When monoclinic SrLaMgSbO₆ (P2₁) is calculated with r2SCAN, the modulus of rigidity is 81 GPa and the tensile modulus is 205 GPa.